r2SCAN+rVV10 predicts that RbKSiSe2S in C2/m has a nearest neighbours (Si–S) of 2.20 Å, a nearest neighbours (Si–Se) of 2.22 Å, a nearest neighbours (K–Se) of 3.29 Å and a nearest neighbours (Rb–Se) of 3.35 Å.